We ran r2SCAN+U+rVV10 on In2TiCl5 in Cm and found that its volume of the conventional unit cell (Z = 2) is 492.3 Å³.

We ran r2SCAN+rVV10 on LaThC in P-3m1 and found that its volume of the conventional unit cell is 149.2 Å³ and its number of formula units Z is 2.

We ran r²SCAN on Ca7HgHf12O32 in Cm and found that its volume of the conventional unit cell (Z = 2) is 1466 Å³ and its volume per atom is 14.10 Å³.

We ran GFN1-xTB (tight binding) on B7N2P5 in I-4m2 and found that its volume of the conventional unit cell (28 atoms) is 284.6 Å³.

When LaReSi2 in Cmcm is calculated with GGA-PBEsol, the volume of the conventional unit cell is 303.5 Å³ and the number of formula units Z is 4.

When Pb2CdSSe2 in C2 is calculated with WC, the volume of the conventional unit cell is 309.6 Å³ and the number of atoms in the cell is 12.

We ran GGA-PBE on Mg3ZnIn2 in P-62m and found that its volume of the conventional unit cell is 134.9 Å³ and its number of atoms in the cell is 6.

We ran CHGNet 0.3.0 (machine-learned potential) on potassium lanthanum sulfide (KLaS2) in R-3m and found that its volume of the conventional unit cell (hexagonal axes) is 353.6 Å³ and its number of atoms in the cell is 12.

We ran r²SCAN on RhCu7 in Fm-3m and found that its volume of the conventional unit cell (Z = 4) is 378.2 Å³.

When Ni2Ge3O8 in C2/m is calculated with CHGNet 0.3.0 (machine-learned potential), the volume of the conventional unit cell is 277.3 Å³ and the number of atoms in the cell is 26.

When Ni3Ga in Pm-3m is calculated with mBEEF, the volume of the conventional unit cell is 44.16 Å³ and the number of atoms in the cell is 4.

We ran rMS-RPBEl on YCuNiP2 in I-4m2 and found that its volume of the conventional unit cell is 145.9 Å³ and its number of atoms in the cell is 10.

When wurtzite magnesium telluride is calculated with MACE-MPA-0 (machine-learned potential), the volume of the conventional unit cell (4 atoms) is 137.9 Å³ and the volume per atom is 34.48 Å³.

We ran r²SCAN on calcium azide (Ca(N3)2) in P-1 and found that its volume of the conventional unit cell (Z = 1) is 126.1 Å³.

We ran r²SCAN on Na3MgNbO5 in P-1 and found that its volume of the conventional unit cell (Z = 2) is 222.6 Å³.

When TiIrCoAl in P4mm is calculated with GGA-PBE, the volume of the conventional unit cell is 53.88 Å³ and the number of atoms in the cell is 4.

When In2AlP3 in P3m1 is calculated with PET-OMat-S (machine-learned potential), the volume of the conventional unit cell is 146.7 Å³, the number of formula units Z is 1 and the volume per atom is 24.45 Å³.

When SiGe in P-6m2 is calculated with WC, the volume of the conventional unit cell is 85.66 Å³ and the number of formula units Z is 2.

We ran GGA-PBE on tin disulfide (SnS2) in Fd-3m and found that its volume of the conventional unit cell (Z = 16) is 1172 Å³.

We ran PET-OMat-S (machine-learned potential) on Ru3CN2 in Amm2 and found that its volume of the conventional unit cell (12 atoms) is 129.6 Å³ and its volume per atom is 10.80 Å³.

When C6H5I2N in P2_12_12_1 is calculated with r2SCAN+D3(BJ), the volume of the conventional unit cell (56 atoms) is 805.8 Å³ and the volume per atom is 14.39 Å³.

We ran r²SCAN on InSi3C3N in Pm and found that its volume of the conventional unit cell (8 atoms) is 90.89 Å³.

We ran PET-OMat-S (machine-learned potential) on ScAl2N3 in P3m1 and found that its volume of the conventional unit cell (Z = 1) is 71.74 Å³.

We ran r²SCAN on Sc2WN4 in Fd-3m and found that its volume of the conventional unit cell is 681.5 Å³ and its number of formula units Z is 8.